| Compound | Space group | Theory | Remark | Result |
|---|---|---|---|---|
| Suzuki-type Li6MgCl8 | - | r2SCAN+rVV10 | - | magnetic moment 0.00 μB/formula unit |
| Mn3GaH | P4mm | DFT-r2SCAN | - | magnetic moment 0.00 μB per formula unit |
| MnCo3Pd | Imm2 | r2SCAN-L | another spin order may be lower | magnetic moment per formula unit 7.45 μB |
| MgTi2Si4O12 | P1 | r2SCAN+U | - | total spin moment per formula unit 0.00 μB |